PBE predicts that BiVO4 [P21/m] has a unit cell volume (Z = 2) of 168.6 Å³. r2SCAN predicts that Cd$_2$EuGePt [I4mm, tetragonal] has a unit cell volume (10 atoms) of 222.6 Å³ and a volume per atom of 22.26 Å³.